In3RuY (space group No. 221) by r2SCAN meta-GGA => energy above hull 11 meV/atom, cohesive energy 3.94 eV/atom, states at Fermi level 0.30 per eV per atom, unenhanced Sommerfeld coefficient 3.50 mJ/(mol K²), density 8.35 g/cm³
AsCrZr (space group No. 189) by r2SCAN meta-GGA => energy above hull 141 meV/atom, cohesive energy 4.76 eV/atom, states at Fermi level 0.66 per eV per atom, unenhanced Sommerfeld coefficient 4.68 mJ/(mol K²), density 7.19 g/cm³
Fe3Sn2 (space group No. 166), -1.5% biaxial strain in the (0001) plane by PBEsol+DMFT => electronic heat capacity coefficient γ 117.30 mJ/(mol K²)
AlRu6Zr5 (space group No. 71) by r2SCAN meta-GGA => energy above hull 0.0 meV/atom, cohesive energy 6.56 eV/atom, states at Fermi level 0.21 per eV per atom, unenhanced Sommerfeld coefficient 6.0 mJ/(mol K²), density 9.03 g/cm³
Ca2Rh4Sn3 (space group No. 64) by r2SCAN meta-GGA => energy above hull 1 meV/atom, cohesive energy 4.62 eV/atom, states at Fermi level 0.39 per eV per atom, unenhanced Sommerfeld coefficient 8.37 mJ/(mol K²), density 7.96 g/cm³, formation energy with spin-orbit coupling -0.647 eV/atom
BiO7Y3 (space group No. 63) by r2SCAN meta-GGA => isochoric heat capacity (50 K) 36 J/(mol K), isochoric heat capacity (100 K) 98 J/(mol K), isochoric heat capacity (200 K) 180 J/(mol K), isochoric heat capacity (298 K) 220 J/(mol K), isochoric heat capacity (600 K) 258 J/(mol K), isochoric heat capacity (1000 K) 268 J/(mol K)
Zr8Pd3Ag (space group P4/mmm) by r2SCAN meta-GGA => energy above hull 0.0 meV/atom, cohesive energy 5.45 eV/atom, states at Fermi level 0.56 per eV per atom, unenhanced Sommerfeld coefficient 15.7 mJ/(mol K²), density 7.87 g/cm³
Gd2O14S2Te2Zn (space group No. 2) by r2SCAN meta-GGA => vibrational entropy (50 K) 40 J/(mol K), vibrational entropy (100 K) 132 J/(mol K), vibrational entropy (200 K) 300 J/(mol K), vibrational entropy (298 K) 435 J/(mol K), vibrational entropy (600 K) 733 J/(mol K), vibrational entropy (1000 K) 981 J/(mol K)
Au5Pd (space group No. 65) by PBEsol+DMFT => electronic heat capacity coefficient γ 4.440 mJ/(mol K²)
CuMnS4Sn (space group No. 74) by r2SCAN meta-GGA => energy above hull 3 meV/atom, cohesive energy 3.81 eV/atom, states at Fermi level 0.29 per eV per atom, unenhanced Sommerfeld coefficient 4.76 mJ/(mol K²), density 4.50 g/cm³, formation energy with spin-orbit coupling -0.638 eV/atom
IrPt2, (10-10) film, about 12 Å thick ({211} on the underlying cubic axes), with Pd for the outermost Pt by PBEsol+DMFT => electronic heat capacity coefficient γ 10.677 mJ/(mol K²)
AuITe2 (space group No. 51) by r2SCAN+rVV10 => energy above hull 0.0 meV/atom, cohesive energy 2.69 eV/atom, states at Fermi level 0.08 per eV per atom, unenhanced Sommerfeld coefficient 0.76 mJ/(mol K²), density 7.76 g/cm³, formation energy with spin-orbit coupling -0.114 eV/atom